derived from G₀W₀@HSE06 gives the cesium rubidium tin oxide CsRbSn2O3 (#166) (start: HSE06) a ΔEg (G₀W₀ − HSE06) of 0.98 eV.
derived from G₀W₀@HSE06 gives the barium bismuth fluoride BaBiF6 (#148) (start: HSE06) a ΔEg (G₀W₀ − HSE06) of 2.15 eV.
derived from G₀W₀@HSE06 predicts that the barium platinum chloride BaPtCl6 (#148) has a ΔEg (G₀W₀ − HSE06) of 1.25 eV.
derived from G₀W₀@HSE06 predicts that Ca3PCl3 (#221) has a ΔEg (G₀W₀ − HSE06) of 1.30 eV.